Simulation summary

r2SCAN shifted to the HSE06 gap predicts that Be$_{2}$BO$_{3}$Cl (space group No. 167) has a direct absorption onset at α = 1 μm⁻¹ of 7.52 eV, a calculated E$_{onset}$ − E$_{g}$ of 0.11 eV, a direct absorption onset at α = 10 μm⁻¹ of 8.39 eV, an α$_{dir}$(589 nm) of 0.00 per μm and a photovoltaic efficiency limit of a 0.5 μm film from direct optical transitions of 0.0 %.
r2SCAN+rVV10 shifted to the HSE06 gap predicts that RbCaBiCl6 (space group P-31c) has a direct absorption onset at α = 1 μm⁻¹ of 5.33 eV, a calculated E$_{onset}$ − E$_{g}$ of 0.08 eV, a direct absorption onset at α = 10 μm⁻¹ of 5.33 eV, an α$_{dir}$(589 nm) of 0.00 per μm and a photovoltaic efficiency limit of a 0.5 μm film from direct optical transitions of 0.0 %.
r2SCAN+rVV10 shifted to the HSE06 gap predicts that PuLiRbCl$_{5}$ (space group No. 15) has a direct absorption onset at α = 1 μm⁻¹ of 3.63 eV, a calculated E$_{onset}$ − E$_{g}$ of 0.12 eV, a direct absorption onset at α = 10 μm⁻¹ of 6.23 eV, an α$_{dir}$(589 nm) of 0.00 per μm and a photovoltaic efficiency limit of a 0.5 μm film from direct optical transitions of 0.5 %.
r2SCAN+rVV10 shifted to the HSE06 gap gives C12H14Cl2N2O2 (space group C2/c) a direct absorption onset at α = 1 μm⁻¹ of 5.19 eV, a calculated E$_{onset}$ − E$_{g}$ of 0.14 eV, a direct absorption onset at α = 10 μm⁻¹ of 5.22 eV, an α$_{dir}$(589 nm) of 0.00 per μm and a photovoltaic efficiency limit of a 0.5 μm film from direct optical transitions of 0.0 %.
r2SCAN+rVV10 shifted to the HSE06 gap gives C$_{12}$H$_{10}$FN$_{3}$O (space group No. 4) a direct absorption onset at α = 1 μm⁻¹ of 3.03 eV, a calculated E$_{onset}$ − E$_{g}$ of 0.11 eV, a direct absorption onset at α = 10 μm⁻¹ of 3.03 eV and an α$_{dir}$(589 nm) of 0.00 per μm.
r2SCAN shifted to the HSE06 gap predicts that TlGaSiO4 (space group P31c) has a direct absorption onset at α = 1 μm⁻¹ of 5.41 eV, a calculated E$_{onset}$ − E$_{g}$ of 0.11 eV, a direct absorption onset at α = 10 μm⁻¹ of 5.54 eV, an α$_{dir}$(589 nm) of 0.00 per μm and a photovoltaic efficiency limit of a 0.5 μm film from direct optical transitions of 0.0 %.
r2SCAN shifted to the HSE06 gap predicts that IrCeH$_{6}$ (space group No. 166) has a direct absorption onset at α = 1 μm⁻¹ of 3.75 eV, a calculated E$_{onset}$ − E$_{g}$ of 0.39 eV, a direct absorption onset at α = 10 μm⁻¹ of 5.59 eV, an α$_{dir}$(589 nm) of 0.00 per μm and a photovoltaic efficiency limit of a 0.5 μm film from direct optical transitions of 0.4 %.
r2SCAN+rVV10 shifted to the HSE06 gap predicts that KAcSnS4 (space group P21/m) has a direct absorption onset at α = 1 μm⁻¹ of 3.34 eV, a calculated E$_{onset}$ − E$_{g}$ of 0.12 eV, a direct absorption onset at α = 10 μm⁻¹ of 4.00 eV, an α$_{dir}$(589 nm) of 0.00 per μm and a photovoltaic efficiency limit of a 0.5 μm film from direct optical transitions of 1.9 %.
r2SCAN shifted to the HSE06 gap gives Na$_{3}$H$_{2}$Cl (space group No. 164) a direct absorption onset at α = 1 μm⁻¹ of 5.25 eV, a calculated E$_{onset}$ − E$_{g}$ of 0.20 eV, a direct absorption onset at α = 10 μm⁻¹ of 5.54 eV, an α$_{dir}$(589 nm) of 0.00 per μm and a photovoltaic efficiency limit of a 0.5 μm film from direct optical transitions of 0.0 %.
r2SCAN+rVV10 shifted to the HSE06 gap predicts that C$_{17}$H$_{17}$ClN$_{2}$O$_{3}$ (space group No. 2) has a direct absorption onset at α = 1 μm⁻¹ of 3.53 eV, a calculated E$_{onset}$ − E$_{g}$ of 0.05 eV, a direct absorption onset at α = 10 μm⁻¹ of 4.13 eV, an α$_{dir}$(589 nm) of 0.00 per μm and a photovoltaic efficiency limit of a 0.5 μm film from direct optical transitions of 1.1 %.
r2SCAN+rVV10 shifted to the HSE06 gap gives AcPbLiS$_{3}$ (space group No. 11) a direct absorption onset at α = 1 μm⁻¹ of 3.17 eV, a calculated E$_{onset}$ − E$_{g}$ of 0.45 eV, a direct absorption onset at α = 10 μm⁻¹ of 3.65 eV, an α$_{dir}$(589 nm) of 0.00 per μm and a photovoltaic efficiency limit of a 0.5 μm film from direct optical transitions of 3.4 %.
r2SCAN shifted to the HSE06 gap with spin–orbit coupling predicts that PbBa$_{3}$O$_{4}$ (space group No. 12) has a direct absorption onset at α = 1 μm⁻¹ of 3.53 eV, a calculated E$_{onset}$ − E$_{g}$ of 0.41 eV, a direct absorption onset at α = 10 μm⁻¹ of 3.93 eV, an α$_{dir}$(589 nm) of 0.00 per μm and a photovoltaic efficiency limit of a 0.5 μm film from direct optical transitions of 1.0 %.
r2SCAN shifted to the HSE06 gap predicts that TiRh$_{2}$Na$_{2}$O$_{6}$ (space group No. 12) has a direct absorption onset at α = 1 μm⁻¹ of 3.34 eV, a calculated E$_{onset}$ − E$_{g}$ of 0.16 eV, a direct absorption onset at α = 10 μm⁻¹ of 3.41 eV, an α$_{dir}$(589 nm) of 0.00 per μm and a photovoltaic efficiency limit of a 0.5 μm film from direct optical transitions of 1.9 %.
r2SCAN+U shifted to the HSE06 gap predicts that CrAl$_{2}$F$_{9}$ (space group No. 164) has a direct absorption onset at α = 1 μm⁻¹ of 6.92 eV, a calculated E$_{onset}$ − E$_{g}$ of 1.16 eV, a direct absorption onset at α = 10 μm⁻¹ of 8.42 eV, an α$_{dir}$(589 nm) of 0.00 per μm and a photovoltaic efficiency limit of a 0.5 μm film from direct optical transitions of 0.0 %.
r2SCAN shifted to the HSE06 gap predicts that Sr$_{3}$IO$_{7}$ (space group No. 8) has a direct absorption onset at α = 1 μm⁻¹ of 2.95 eV, a calculated E$_{onset}$ − E$_{g}$ of 0.06 eV, a direct absorption onset at α = 10 μm⁻¹ of 3.73 eV, an α$_{dir}$(589 nm) of 0.00 per μm and a photovoltaic efficiency limit of a 0.5 μm film from direct optical transitions of 4.5 %.
r2SCAN shifted to the HSE06 gap predicts that Zn$_{2}$PbSrO$_{2}$S$_{2}$ (space group No. 156) has a direct absorption onset at α = 1 μm⁻¹ of 3.39 eV, a calculated E$_{onset}$ − E$_{g}$ of 0.07 eV, a direct absorption onset at α = 10 μm⁻¹ of 4.09 eV, an α$_{dir}$(589 nm) of 0.00 per μm and a photovoltaic efficiency limit of a 0.5 μm film from direct optical transitions of 1.7 %.